DFT results

## Ni<sub>3</sub>Zn<sub>3</sub>Ge<sub>2</sub> (#25)
PET-OMAD-S (machine-learned potential) results
volume of the conventional unit cell: 100.2 Å³
number of formula units Z: 1

## MgAg2SnSe4 (C2/m)
PET-OMAD-S (machine-learned potential) results
volume of the conventional unit cell: 338.5 Å³
number of formula units Z: 2
volume per atom: 21.15 Å³